molybdenum disulfide (space group No. 194) by r2SCAN+rVV10 with HSE06 band edges (remark: The perfect crystal gains by a distortion that a defect or a carrier set off in another calculation, so it is probably unstable at 0 K, and these numbers are for the undistorted form) -> n type limit below conduction band -0.94 eV
BaZnAsF (space group No. 129) by r2SCAN with HSE06 band edges -> n type limit below conduction band -0.35 eV